First-principles data

Compound; Symmetry; Theory; Result
triclinic C20H20F6PS12; P1; r2SCAN+rVV10; volume of the conventional unit cell (59 atoms) 705.0 Å³
eta-MgZn2; -; DFT-r2SCAN; volume of the conventional unit cell (Z = 4) 191.5 Å³
TaVCN; P31m; DFT-PBEsol; volume of the conventional unit cell (Z = 3) 118.8 Å³
trigonal AsTeBr; P3m1; r2SCAN+rVV10; "volume of the conventional unit cell 86.07 Å³; number of atoms in the cell 3"
orthorhombic Be2CrO4; Pbam; PBE+U; volume of the conventional unit cell (Z = 2) 132.0 Å³
monoclinic PdNiGe; P21/m; DFT-HSE06; "volume of the conventional unit cell (6 atoms) 80.29 Å³; volume per atom 13.38 Å³"
galena (PbS); Fm-3m; SCAN+rVV10; "volume of the conventional unit cell 208.7 Å³; number of atoms in the cell 8; volume per atom 26.08 Å³"
rhombohedral TlBiTe2; R-3m; DFT (LDA); "volume of the conventional unit cell (hexagonal axes, Z = 3) 387.7 Å³; volume per atom 32.31 Å³"